DFT results

1. SrCaSi (Pnma), electrons: HSE06 + SOC highest power factor over relaxation time (300 K) 6.8 ×10¹⁰ W/(m K² s), highest power factor over relaxation time (600 K) 22 ×10¹⁰ W/(m K² s), highest power factor over relaxation time (900 K) 38 ×10¹⁰ W/(m K² s)
2. phosphoryl nitride (PON) (Cc), conduction-band electrons: r²SCAN + SOC highest power factor over relaxation time (with a coefficient of at least 100 microvolt per K, 600 K) 13 ×10¹⁰ W/(m K² s)
3. SrCuSb (P6_3/mmc), conduction-band electrons: HSE06 + SOC highest power factor over relaxation time (300 K) 32 ×10¹⁰ W/(m K² s), highest power factor over relaxation time (600 K) 85 ×10¹⁰ W/(m K² s), highest power factor over relaxation time (900 K) 130 ×10¹⁰ W/(m K² s)
4. K2Ca(CO3)2 (R-3m), electrons: HSE06 + SOC highest power factor over relaxation time (300 K) 4.4 ×10¹⁰ W/(m K² s), highest power factor over relaxation time (600 K) 15 ×10¹⁰ W/(m K² s), highest power factor over relaxation time (900 K) 27 ×10¹⁰ W/(m K² s)
5. Ca2MgO3 (Immm), hole carriers: r²SCAN + SOC highest power factor over relaxation time (300 K) 15 ×10¹⁰ W/(m K² s), highest power factor over relaxation time (600 K) 40 ×10¹⁰ W/(m K² s), highest power factor over relaxation time (900 K) 62 ×10¹⁰ W/(m K² s)
6. KBO2 (R-3c), electrons: HSE06 + SOC highest power factor over relaxation time (300 K) 3.3 ×10¹⁰ W/(m K² s), highest power factor over relaxation time (600 K) 9.1 ×10¹⁰ W/(m K² s), highest power factor over relaxation time (900 K) 16 ×10¹⁰ W/(m K² s)
7. LiGa(NH2)4 (P2_1), hole carriers: r²SCAN + SOC highest power factor over relaxation time (300 K) 6.7 ×10¹⁰ W/(m K² s), highest power factor over relaxation time (600 K) 11 ×10¹⁰ W/(m K² s), highest power factor over relaxation time (900 K) 12 ×10¹⁰ W/(m K² s)
8. TiGeO4 (P2_1/c), hole carriers: HSE06 + SOC highest power factor over relaxation time (300 K) 5.3 ×10¹⁰ W/(m K² s), highest power factor over relaxation time (600 K) 14 ×10¹⁰ W/(m K² s), highest power factor over relaxation time (900 K) 24 ×10¹⁰ W/(m K² s)
9. SrTi2O5 (Cmcm), hole carriers: r²SCAN + SOC highest power factor over relaxation time (300 K) 16 ×10¹⁰ W/(m K² s), highest power factor over relaxation time (600 K) 30 ×10¹⁰ W/(m K² s), highest power factor over relaxation time (900 K) 45 ×10¹⁰ W/(m K² s)
10. barium divanadate (Ba2V2O7) (P-1), hole carriers: HSE06 + SOC highest power factor over relaxation time (300 K) 9.6 ×10¹⁰ W/(m K² s), highest power factor over relaxation time (600 K) 9.1 ×10¹⁰ W/(m K² s), highest power factor over relaxation time (900 K) 8.8 ×10¹⁰ W/(m K² s)
11. ordered Mg0.5Cd0.5Se (R3m), conduction-band electrons: HSE06 + SOC highest power factor over relaxation time (300 K) 1.6 ×10¹⁰ W/(m K² s), highest power factor over relaxation time (600 K) 4.4 ×10¹⁰ W/(m K² s), highest power factor over relaxation time (900 K) 8.0 ×10¹⁰ W/(m K² s)
12. BiRuTe (P2_1/c), hole carriers: HSE06 + SOC highest power factor over relaxation time (300 K) 11 ×10¹⁰ W/(m K² s), highest power factor over relaxation time (600 K) 30 ×10¹⁰ W/(m K² s), highest power factor over relaxation time (900 K) 44 ×10¹⁰ W/(m K² s)
13. Ba2OsH6 (Fm-3m), hole carriers: HSE06 + SOC highest power factor over relaxation time (300 K) 6.7 ×10¹⁰ W/(m K² s), highest power factor over relaxation time (600 K) 10 ×10¹⁰ W/(m K² s), highest power factor over relaxation time (900 K) 10 ×10¹⁰ W/(m K² s)
14. zirconium(IV) selenide (ZrSe2) (R-3m), conduction-band electrons: r²SCAN + SOC (remark: The undoped crystal's own electrons and holes change the coefficient by 10 μV/K or more up to 10¹⁹ per cm³ at 600 K and up to 10¹⁹ at 900 K, and the second set's often at heavier doping and lower temperature too. Those values hang on the gap, and on giving electrons and holes the same relaxation time. r2SCAN usually makes a gap too narrow. HSE06 gives these bands a gap of 0.71 eV) highest power factor over relaxation time (300 K) 14 ×10¹⁰ W/(m K² s), highest power factor over relaxation time (600 K) 40 ×10¹⁰ W/(m K² s), highest power factor over relaxation time (900 K) 73 ×10¹⁰ W/(m K² s)
15. InSbS (C2/m), conduction-band electrons: HSE06 + SOC highest power factor over relaxation time (300 K) 9.6 ×10¹⁰ W/(m K² s), highest power factor over relaxation time (600 K) 30 ×10¹⁰ W/(m K² s), highest power factor over relaxation time (900 K) 52 ×10¹⁰ W/(m K² s)
16. Ca12Al14O33 (I-4), electrons: r²SCAN + SOC highest power factor over relaxation time (300 K) 3.0 ×10¹⁰ W/(m K² s), highest power factor over relaxation time (600 K) 8.2 ×10¹⁰ W/(m K² s), highest power factor over relaxation time (900 K) 14 ×10¹⁰ W/(m K² s)
17. indium(II) oxide (InO) (I4/mmm), conduction-band electrons: r²SCAN + SOC highest power factor over relaxation time (300 K) 1.9 ×10¹⁰ W/(m K² s), highest power factor over relaxation time (600 K) 5.2 ×10¹⁰ W/(m K² s), highest power factor over relaxation time (900 K) 9.3 ×10¹⁰ W/(m K² s)
18. Mg3Ga2S6 (R3), hole carriers: HSE06 + SOC highest power factor over relaxation time (300 K) 12 ×10¹⁰ W/(m K² s), highest power factor over relaxation time (600 K) 19 ×10¹⁰ W/(m K² s), highest power factor over relaxation time (900 K) 21 ×10¹⁰ W/(m K² s)
19. PtSnTe (Pca21), electrons: r²SCAN + SOC (remark: The undoped crystal's own electrons and holes change the coefficient by 10 μV/K or more up to 10¹⁹ per cm³ at 300 K, up to 10²⁰ at 600 K and up to 10²⁰ at 900 K, and the second set's often at heavier doping and lower temperature too. Those values, of which some even have their sign reversed, hang on the gap, and on giving electrons and holes the same relaxation time. r2SCAN usually makes a gap too narrow. HSE06 gives these bands a gap of 0.17 eV) highest power factor over relaxation time (with a coefficient of at least 100 microvolt per K, 300 K) 3.8 ×10¹⁰ W/(m K² s), highest power factor over relaxation time (with a coefficient of at least 100 microvolt per K, 600 K) 22 ×10¹⁰ W/(m K² s), highest power factor over relaxation time (with a coefficient of at least 100 microvolt per K, 900 K) 51 ×10¹⁰ W/(m K² s)
20. 2H-plumbous iodide, hole carriers: r²SCAN + SOC highest power factor over relaxation time (300 K) 16 ×10¹⁰ W/(m K² s), highest power factor over relaxation time (600 K) 44 ×10¹⁰ W/(m K² s), highest power factor over relaxation time (900 K) 63 ×10¹⁰ W/(m K² s)
21. strontium bismuth tantalum oxide (SrBi2Ta2O9) (Cmc2_1), hole carriers: r²SCAN + SOC highest power factor over relaxation time (300 K) 17 ×10¹⁰ W/(m K² s), highest power factor over relaxation time (600 K) 29 ×10¹⁰ W/(m K² s), highest power factor over relaxation time (900 K) 36 ×10¹⁰ W/(m K² s)
22. ordered CdTe0.25S0.75 (R3m), conduction-band electrons: r²SCAN + SOC (remark: The undoped crystal's own electrons and holes change the coefficient by 10 μV/K or more up to 10¹⁸ per cm³ at 300 K, up to 10¹⁹ at 600 K and up to 10¹⁹ at 900 K, and the second set's often at heavier doping and lower temperature too. Those values hang on the gap, and on giving electrons and holes the same relaxation time. r2SCAN usually makes a gap too narrow. HSE06 gives these bands a gap of 0.37 eV) highest power factor over relaxation time (300 K) 1.2 ×10¹⁰ W/(m K² s), highest power factor over relaxation time (600 K) 3.6 ×10¹⁰ W/(m K² s), highest power factor over relaxation time (900 K) 6.6 ×10¹⁰ W/(m K² s)
23. RhSnS (P2_1/c), conduction-band electrons: r²SCAN + SOC (remark: The undoped crystal's own electrons and holes change the coefficient by 10 μV/K or more up to 10¹⁹ per cm³ at 300 K, up to 10²⁰ at 600 K and up to 10²¹ at 900 K, and the second set's often at heavier doping and lower temperature too. Those values, of which some even have their sign reversed, hang on the gap, and on giving electrons and holes the same relaxation time. r2SCAN usually makes a gap too narrow. HSE06 gives these bands a gap of 0.53 eV) highest power factor over relaxation time (with a coefficient of at least 100 microvolt per K, 300 K) 14 ×10¹⁰ W/(m K² s)
24. K2P3 (Fmmm), hole carriers: r²SCAN + SOC (remark: The undoped crystal's own electrons and holes change the coefficient by 10 μV/K or more up to 10¹⁸ per cm³ at 900 K, and the second set's often at heavier doping and lower temperature too. Those values hang on the gap, and on giving electrons and holes the same relaxation time. r2SCAN usually makes a gap too narrow. HSE06 gives these bands a gap of 1.28 eV) highest power factor over relaxation time (300 K) 4.4 ×10¹⁰ W/(m K² s), highest power factor over relaxation time (600 K) 11 ×10¹⁰ W/(m K² s), highest power factor over relaxation time (900 K) 17 ×10¹⁰ W/(m K² s)
25. ordered GeSe0.5S1.5 (Cm), conduction-band electrons: HSE06 + SOC highest power factor over relaxation time (300 K) 3.9 ×10¹⁰ W/(m K² s), highest power factor over relaxation time (600 K) 13 ×10¹⁰ W/(m K² s), highest power factor over relaxation time (900 K) 25 ×10¹⁰ W/(m K² s)
26. La3AsS6 (Cmc21), holes: r²SCAN + SOC highest power factor over relaxation time (300 K) 10 ×10¹⁰ W/(m K² s), highest power factor over relaxation time (600 K) 14 ×10¹⁰ W/(m K² s), highest power factor over relaxation time (900 K) 14 ×10¹⁰ W/(m K² s)
27. SrAlSiN3 (P2_1), hole carriers: HSE06 + SOC highest power factor over relaxation time (300 K) 5.9 ×10¹⁰ W/(m K² s), highest power factor over relaxation time (600 K) 16 ×10¹⁰ W/(m K² s), highest power factor over relaxation time (900 K) 28 ×10¹⁰ W/(m K² s)
28. BaYSe2F (P4/mmm), hole carriers: HSE06 + SOC highest power factor over relaxation time (300 K) 9.1 ×10¹⁰ W/(m K² s), highest power factor over relaxation time (600 K) 30 ×10¹⁰ W/(m K² s), highest power factor over relaxation time (900 K) 54 ×10¹⁰ W/(m K² s)
29. Sr5Mo2N7 (P-1), electrons: HSE06 + SOC highest power factor over relaxation time (300 K) 8.5 ×10¹⁰ W/(m K² s), highest power factor over relaxation time (600 K) 15 ×10¹⁰ W/(m K² s), highest power factor over relaxation time (900 K) 18 ×10¹⁰ W/(m K² s)
30. CaPd2F6 (C2/c), hole carriers: HSE06 + SOC highest power factor over relaxation time (300 K) 10 ×10¹⁰ W/(m K² s), highest power factor over relaxation time (600 K) 19 ×10¹⁰ W/(m K² s), highest power factor over relaxation time (900 K) 25 ×10¹⁰ W/(m K² s)
31. ordered BeSe0.5S0.5 (P-4m2), conduction-band electrons: HSE06 + SOC highest power factor over relaxation time (300 K) 3.3 ×10¹⁰ W/(m K² s), highest power factor over relaxation time (600 K) 13 ×10¹⁰ W/(m K² s), highest power factor over relaxation time (900 K) 28 ×10¹⁰ W/(m K² s)
32. MgBeSe2 (Cm), holes: r²SCAN + SOC highest power factor over relaxation time (300 K) 7.8 ×10¹⁰ W/(m K² s), highest power factor over relaxation time (600 K) 22 ×10¹⁰ W/(m K² s), highest power factor over relaxation time (900 K) 39 ×10¹⁰ W/(m K² s)